Simulation summary

Compound, Symmetry, System, Functional, Result
Ba-Ag-Au-Pb compound Ba₂AgAuPb₆, Amm2, element: Ba, "a learned potential, harmonic, on a structure that the potential relaxed and DFT didn't", "edge ratio ν_high/ν_low of the lowest-lying vibrational band gap predicted by an ML potential (1 for a gapless spectrum) 1.12; ZPE (MLIP) 13.2 meV/atom; S_vib (298 K, MLIP) 553 J/(mol K); average vibrational frequency of Ba from a machine-learning potential 58 cm⁻¹; MLIP-predicted per-axis RMS thermal displacement of Ba atoms at 298 K 0.155 Å"
potassium silver sulfide (KAg₃S₂), P3̄m1, element: K, "a learned potential, harmonic, on a structure that the potential relaxed and DFT didn't", "edge ratio ν_high/ν_low of the lowest-lying vibrational band gap predicted by an ML potential (1 for a gapless spectrum) 1.46; ZPE (MLIP) 26.5 meV/atom; S_vib (298 K, MLIP) 255.6 J/(mol K); average vibrational frequency of K from a machine-learning potential 76 cm⁻¹; MLIP-predicted per-axis RMS thermal displacement of K atoms at 298 K 0.206 Å"